Computed values

DFT (r2SCAN) run on Co(IO3)2 (P21) finished: c_v at 298 K = 0.429 J/g·K
DFT (r2SCAN) run on a-Mo71B24N5 (at.%) (remark: a learned potential made the glass) finished: density ρ = 9.056 g/cm3, average coordination number Z = 11.8, average distance between bonded atoms = 2.673 angstrom, ΔE_form = -0.0137 eV per atom